{"compound": "monoclinic ordered Cs0.6Rb0.4I", "space_group": "C2/m", "method": "mBEEF", "remark": "doubtful: it includes the strain energy of another functional's geometry", "formation enthalpy [eV per atom]": -1.8}
{"compound": "orthorhombic Ba2Ge", "space_group": "Pnma", "method": "r²SCAN", "average self-force constant of Ba [N/m]": 44, "average self-force constant of Ge [N/m]": 48}
{"compound": "monoclinic Fr2Li3IBr4", "space_group": "Cm", "method": "r2SCAN+D3(BJ)-ATM", "electron band mass [mₑ]": 0.34}
{"compound": "monoclinic ordered ScRhGa1.5Al0.5", "space_group": "Cm", "method": "r²SCAN", "ε′(633 nm)": -3.1, "imaginary part of the relative permittivity at 633 nm": 15}
{"compound": "tetragonal Na2BaTiSe4", "space_group": "I-42m", "method": "r2SCAN+rVV10", "E above hull [meV/atom]": 40, "atomization energy per atom [eV per atom]": 4.10, "density ρ [g/cm^3]": 3.98}
{"compound": "(11-1) monoclinic ordered AgGaTe1.5S0.5 surface", "space_group": "C2", "system": "S-terminated, with Ga beneath, from the bulk band edges", "method": "HSE06", "E_vac − E_CBM [eV]": 4.2}
{"compound": "Cs2NpF7", "space_group": "C2/c", "method": "r2SCAN+U", "magnetic polarization J [T]": 0.13}
{"compound": "orthorhombic Cs2PtP2", "space_group": "Cmcm", "method": "r2SCAN+rVV10", "Bader partial charge averaged over Cs sites [e]": 0.74, "Bader partial charge averaged over Pt sites [e]": -0.44, "Bader partial charge averaged over P sites [e]": -0.52}